Computed values

KPb₄B₃N₆ (Im3̄m) was studied in r2SCAN, where its ρ equals 7.02 g/cm^3, its energy relative to the most stable decomposition products equals 576 meV atom⁻¹, its cohesive energy of the solid equals 4.33 eV atom⁻¹ and its electronic density of states at the Fermi level N(EF) equals 0.04 per eV per atom.